First-principles data

formula, symmetry, theory, calculated minimum direct energy gap [eV]
Cs2IrF6, P-3m1, HSE06, 2.23